Computed values

r2SCAN, harmonic gives CsMgF3 in Pm-3m a lowest optical phonon at Γ (negative if imaginary) by r2SCAN of 158 cm⁻¹, a highest phonon at Γ without the LO shift by r2SCAN of 303 cm⁻¹, a lowest phonon among the waves that double the cell (negative if imaginary) by r2SCAN of 87 cm⁻¹, a most imaginary phonon (negative, or 0 if there is none) by r2SCAN of 0 cm⁻¹, a top of the phonon spectrum by r2SCAN of 436 cm⁻¹ and a mean phonon frequency by r2SCAN of 226 cm⁻¹. r2SCAN, harmonic gives ScPt<sub>2</sub>In<sub>2</sub> in #164 a lowest optical phonon at Γ (negative if imaginary) by r2SCAN of 81 cm⁻¹, a highest phonon at Γ without the LO shift by r2SCAN of 226 cm⁻¹, a lowest phonon among the waves that double the cell (negative if imaginary) by r2SCAN of 47 cm⁻¹, a most imaginary phonon (negative, or 0 if there is none) by r2SCAN of 0 cm⁻¹, a top of the phonon spectrum by r2SCAN of 259 cm⁻¹ and a mean phonon frequency by r2SCAN of 128 cm⁻¹.